DFT results

compound  space group  system  theory  result
C14H12BrNO  P21  -  r2SCAN  bandgap (r2SCAN, SOC not included) 3.09 eV
Lu2AsO2  I4/mmm  -  PBEsol  elastic stiffness constant C33 151.9 GPa; elastic stiffness constant C44 12.98 GPa; isotropic Poisson ratio (VRH) 0.333; vL (polycrystal) 3.771 km s⁻¹; speed of sound (shear waves, polycrystal) 1.887 km s⁻¹; θD^el 246.9 K
MgIrAgAl  F-43m  -  rev-vdW-DF2  frequency of the lowest Γ-point optical mode (negative values denote imaginary frequencies) 112.1 cm^-1
layered hexagonal MgMoN2  -  -1% uniaxial strain along [0001]  r2SCAN  frequency of the lowest Γ-point optical mode (negative values denote imaginary frequencies) 126.8 cm^-1; direction-averaged optical dielectric constant 11.26; direction-averaged n(0) 3.355